First-principles data

WIr2Al [P4/mmm] was studied in r²SCAN, where its calculated bandgap equals 0.00 eV.